Compound & Functional & Minimum interfacial distance [Å] & Interface dipole potential [eV] \\
\hline
Ru(0001) [P63/mmc] grown on Ba2ZnN2(110) [I4/mmm] & r2SCAN+rVV10 & 1.79 & 3.01 \\
Ag(110) [Fm-3m] grown on BaTiF6(11-20) [R-3m] & r2SCAN+rVV10 & 2.52 & -0.465 \\